MgCdZn2 (Cmmm) by DFT (PBEsol) => volume of the unit cell 140.5 Å³, number of formula units Z 2
Ba2HfSe4 (I4/mmm) by MACE-MPA-0 (machine-learned potential) => volume of the unit cell (Z = 2) 442.3 Å³
Rb<sub>2</sub>As<sub>3</sub> (Fmmm) by r2SCAN meta-GGA => volume of the unit cell (Z = 8) 1432 Å³
Nb<sub>3</sub>Mn<sub>8</sub>In (Cm) by r2SCAN meta-GGA => volume of the unit cell (24 atoms) 360.0 Å³
Ta6C (P-31m) by HSE06 hybrid DFT => volume of the unit cell 116.7 Å³, number of atoms in the cell 7
Ca<sub>2</sub>RhZn<sub>6</sub> (P-3m1) by r2SCAN meta-GGA => volume of the unit cell (9 atoms) 160.7 Å³
Na<sub>6</sub>ZnO<sub>4</sub> (P6<sub>3</sub>mc) by r2SCAN meta-GGA => volume of the unit cell (22 atoms) 284.9 Å³, volume per atom 12.95 Å³
ZnInON (Pca2<sub>1</sub>) by HSE06 hybrid DFT => volume of the unit cell (Z = 4) 219.4 Å³, volume per atom 13.71 Å³
CuIn3 (Pm-3m) by PET-OMat-S (machine-learned potential) => volume of the unit cell (Z = 1) 89.77 Å³, volume per atom 22.44 Å³
CsAlF<sub>4</sub> (C2/c) by r2SCAN meta-GGA => volume of the unit cell (Z = 4) 421.7 Å³
Au3Ge2 (Cmcm) by r2SCAN meta-GGA => volume of the unit cell 379.4 Å³, number of formula units Z 4
Zr<sub>3</sub>CBiN (P-3m1) by r2SCAN meta-GGA => volume of the unit cell 196.7 Å³, number of formula units Z 2
Ti<sub>5</sub>S<sub>2</sub>Se<sub>8</sub> (C2/m) by rev-vdW-DF2 => volume of the unit cell (30 atoms) 629.3 Å³
Sc<sub>6</sub>Ni<sub>2</sub>PdZn<sub>3</sub> (Cmmm) by SOGGA11 => volume of the unit cell (Z = 2) 450.2 Å³
Ca<sub>2</sub>CdSbBi (Cmc2<sub>1</sub>) by PET-OMAD-S+D3(BJ) (machine-learned potential) => volume of the unit cell 547.7 Å³, number of atoms in the cell 20
In<sub>2</sub>AlNAs<sub>2</sub> (P3m1) by rev-vdW-DF2 => volume of the unit cell (Z = 1) 133.3 Å³
U<sub>2</sub>Ni<sub>2</sub>In (P4/mbm) by DFT (PBEsol) => volume of the unit cell 182.2 Å³, number of atoms in the cell 10
TiMoN2 (P4/mmm) by SevenNet-l3i5 (machine-learned potential) => volume of the unit cell 39.68 Å³, number of formula units Z 1
YAuO<sub>2</sub> (P6<sub>3</sub>/mmc) by DFT (PBE) => volume of the unit cell (Z = 2) 134.6 Å³
NaNiTe (P4/nmm) by r²SCAN+rVV10 => volume of the unit cell 124.9 Å³, number of atoms in the cell 6
YHBrI (P63mc) by rVV10 => volume of the unit cell (8 atoms) 196.8 Å³, volume per atom 24.61 Å³
V<sub>2</sub>Rh (I4/mmm) by BEEF-vdW => volume of the unit cell 82.28 Å³, number of formula units Z 2
Rb<sub>3</sub>CoAg<sub>2</sub>H<sub>9</sub> (R-3m) by r2SCAN meta-GGA => volume of the unit cell (hexagonal axes, 45 atoms) 640.4 Å³, volume per atom 14.23 Å³
cubic BN by PBEsol+D4 => volume of the unit cell (8 atoms) 46.50 Å³